With r2SCAN+U, we obtain for triclinic Cu$_7$V$_6$O$_{19}$ (P$\bar{1}$, No. 2) a gap slope with pressure of -2.0 meV/GPa, a computed gap slope with log volume of 0.31 eV, a computed least direct gap slope with log volume of 0.07 eV and a hydrostatic bulk modulus of 151 GPa. Calculations on orthorhombic Ca$_5$Ge$_2$Te$_2$ (Cmce, No. 64) with r2SCAN+rVV10 shifted to the HSE06 gap yield a refractive index at long wavelengths of 3.09, an electronic permittivity of 9.56, a refractive index at 589 nm of 4.05, a birefringence at long wavelengths of 0.148, a birefringence at 589 nm of 0.142 and an onset of direct absorption at 1 per μm of 1.66 eV. Calculations on tetragonal VIr$_2$(001) surface (I4$_1$/amd, No. 141) (t$_{film}$ = 5.8 Å) with v2-sregTM yield a work function of 5.2 eV. Calculations on a neutral ruthenium antisite on the copper site (site 1 of 8) in trigonal RuCu$_8$Al$_3$ (P3m1, No. 156) (calculated in a cell of 36 atoms) with BEEF-vdW yield a density of states within about 0.4 eV of the Fermi level of 0.398 states/eV per atom. Calculations on orthorhombic LiGe$_2$N$_3$ (Cmc2$_1$, No. 36) with DFT-r2SCAN yield a bulk modulus of 136 GPa. With r2SCAN+rVV10, we obtain for GeTe (111) (Fm3̄m) on Ag₂BaSnSe₄ (010) (I222) a work of separation of 0.38 J/m², a shortest distance across of 2.76 Å and an interface dipole of 0.01 eV. With DFT-r2SCAN, we obtain for the (10-11) surface of ScGa(BO3)2 (R-3) (ending in half a plane of Ga over O, from the bulk band edges) a surface electron affinity of 3.5 eV. Calculations on rhombohedral MnBO$_3$ (R$\bar{3}$c, No. 167) with TM yield a density of states within about 0.2 eV of the Fermi level of 0.244 states/eV per atom, a spin polarisation near the Fermi level of 100 % and a largest spin moment on one atom of 3.778 μB.